DFT results

crystal & symmetry & system & theory & remark & result \\
\hline
cubic scandium(III) oxide & Ia-3, No. 206 & silicon substituting for scandium next to the hydrogen interstitial & HSE06 & shallow levels aren't counted & highest stable q 2 e; most negative stable charge state -2 e \\
diamond (carbon) & - & arsenic substitutional next to a lattice vacancy & HSE06 & shallow levels aren't counted & highest stable q 1 e; most negative stable charge state -1 e \\
α-Al2O3 & R-3c & C on O's site next to interstitial Cu & HSE06 & C_O–Cu_i(+8) may not be converged; a level of C_O–Cu_i may be missing; shallow levels aren't counted & highest stable q 8 e \\
diamond cubic elemental silicon & Fd-3m, No. 227 & zinc substitutional next to the hydrogen interstitial & HSE06 & shallow levels aren't counted & highest stable q 0 e; most negative stable charge state -1 e \\
Si2N2O & Cmc21 & C on N's site next to interstitial H & HSE06 & shallow levels aren't counted & highest stable q 0 e \\
beta-Ga2O3 & C2/m & C on O's site next to Li on Ga's site & HSE06 & C_O–Li_Ga(+4) has rearranged away from the named sites; shallow levels aren't counted & highest stable q 4 e \\
monoclinic zirconium oxide & P2_1/c, No. 14 & chlorine substituting for oxygen next to germanium substituting for zirconium & HSE06 & Cl_O–Ge_Zr(+5) may not be converged; the host may rearrange around Cl_O–Ge_Zr(+5); shallow levels aren't counted & highest stable q 5 e \\